First-principles data

Calculations on CaNi2(PO4)2 (C2/c) with r2SCAN+U yield a hull distance of 12 meV/atom and a mass per unit volume of 3.77 g/cm3. With r2SCAN+rVV10, we obtain for C4H10Cl4S2Te (P21) a hull distance of 14 meV/atom, a cohesive energy (E_coh) of 3.58 eV per atom, a mass per unit volume of 2.17 g/cm3 and a ΔHf (incl. SOC) of -0.331 eV per atom. Calculations on K3Al2As3 (P21/m) with r2SCAN+rVV10 yield a hull distance of 0.0 meV/atom, a cohesive energy (E_coh) of 3.15 eV per atom and a mass per unit volume of 3.02 g/cm3. Calculations on C16H17ClN2O3 (P-1) with r2SCAN+rVV10 yield a hull distance of 191 meV/atom, a cohesive energy (E_coh) of 4.92 eV per atom and a mass per unit volume of 1.51 g/cm3. With r2SCAN+rVV10, we obtain for RbK2Na3Br6 (C2/m) a hull distance of 21 meV/atom, a cohesive energy (E_coh) of 3.12 eV per atom and a mass per unit volume of 3.20 g/cm3. Calculations on PaCl5 (C2/c) with r2SCAN+rVV10 yield a hull distance of 0.0 meV/atom, a cohesive energy (E_coh) of 4.40 eV per atom, a mass per unit volume of 3.78 g/cm3 and a ΔHf (incl. SOC) of -2.170 eV per atom. Measurements on PaCl5 (C2/c) find a density of 3.81 g/cm³ (monoclinic) and a formation enthalpy of -1145 kJ/mol, or -1.9779 eV/atom (single crystal, 298 K). Calculations on Tm3O4Cl (Cmcm) with r2SCAN (remark: 4f levels left out) yield a hull distance of 22 meV/atom and a mass per unit volume of 7.88 g/cm3. Calculations on TlSrSmBr6 (P-31c) with r2SCAN+rVV10 (remark: 4f levels left out) yield a hull distance of 65 meV/atom, a mass per unit volume of 4.49 g/cm3 and a ΔHf (incl. SOC) of -1.915 eV per atom. Calculations on CsAlBr4 (Pnma) with r2SCAN+rVV10 yield a hull distance of 5 meV/atom, a cohesive energy (E_coh) of 3.37 eV per atom and a mass per unit volume of 3.64 g/cm3. Calculations on Cs2LiInCl6 (R-3m) with r2SCAN+rVV10 yield a hull distance of 0.0 meV/atom, a cohesive energy (E_coh) of 3.41 eV per atom and a mass per unit volume of 3.65 g/cm3. With r2SCAN, we obtain for PbCuSF (P4/nmm) a hull distance of 13 meV/atom, a cohesive energy (E_coh) of 3.83 eV per atom, a mass per unit volume of 7.82 g/cm3 and a ΔHf (incl. SOC) of -1.114 eV per atom. Calculations on RaPb5Br12 (C2/m) with r2SCAN+rVV10 yield a hull distance of 66 meV/atom, a cohesive energy (E_coh) of 3.17 eV per atom, a mass per unit volume of 5.65 g/cm3 and a ΔHf (incl. SOC) of -1.152 eV per atom. Calculations on C4H12CoN2O6S2 (P21/c) with r2SCAN+rVV10 yield a hull distance of 177 meV/atom, a cohesive energy (E_coh) of 4.21 eV per atom and a mass per unit volume of 2.17 g/cm3. With r2SCAN+rVV10, we obtain for KCuCm2Se4 (Cmcm) a hull distance of 0.0 meV/atom, a cohesive energy (E_coh) of 4.69 eV per atom, a mass per unit volume of 7.21 g/cm3, a total magnetic moment of 0.00 μB per formula unit and a ΔHf (incl. SOC) of -1.654 eV per atom. With r2SCAN, we obtain for Na2SrMg(PO4)2 (P21/c) a hull distance of 0.0 meV/atom, a cohesive energy (E_coh) of 5.32 eV per atom and a mass per unit volume of 3.57 g/cm3. Calculations on Na2ZnS2 (Ibam) with r2SCAN yield a hull distance of 10 meV/atom, a cohesive energy (E_coh) of 3.08 eV per atom and a mass per unit volume of 2.80 g/cm3. Calculations on Ba3AsN (Pm-3m) with r2SCAN+rVV10 yield a hull distance of 84 meV/atom, a cohesive energy (E_coh) of 3.89 eV per atom and a mass per unit volume of 5.33 g/cm3. With r2SCAN+rVV10, we obtain for C6H20I4N2O2Pb (P21/c) a hull distance of 76 meV/atom, a cohesive energy (E_coh) of 3.76 eV per atom, a mass per unit volume of 3.28 g/cm3 and a ΔHf (incl. SOC) of -0.406 eV per atom. With r2SCAN, we obtain for Ag2Sc2NpS6 (C2/m) a hull distance of 21 meV/atom, a cohesive energy (E_coh) of 4.79 eV per atom, a mass per unit volume of 5.00 g/cm3 and a ΔHf (incl. SOC) of -1.528 eV per atom. Calculations on TlInZrCl6 (P-31c) with r2SCAN+rVV10 yield a hull distance of 58 meV/atom, a cohesive energy (E_coh) of 3.80 eV per atom, a mass per unit volume of 3.67 g/cm3 and a ΔHf (incl. SOC) of -1.680 eV per atom. With r2SCAN, we obtain for KNaOsF6 (P312) a hull distance of 41 meV/atom, a cohesive energy (E_coh) of 4.16 eV per atom, a mass per unit volume of 3.97 g/cm3 and a ΔHf (incl. SOC) of -2.472 eV per atom. Calculations on C14H11N3O4 (P21) with r2SCAN+rVV10 yield a hull distance of 298 meV/atom, a cohesive energy (E_coh) of 5.16 eV per atom and a mass per unit volume of 1.57 g/cm3. Calculations on Rb2VS3 (C2/m) with r2SCAN+rVV10 yield a hull distance of 3 meV/atom, a cohesive energy (E_coh) of 4.03 eV per atom and a mass per unit volume of 2.99 g/cm3. Calculations on Mg3Ta2O8 (C2/c) with r2SCAN yield a hull distance of 57 meV/atom, a cohesive energy (E_coh) of 6.42 eV per atom, a mass per unit volume of 5.84 g/cm3 and a ΔHf (incl. SOC) of -3.049 eV per atom.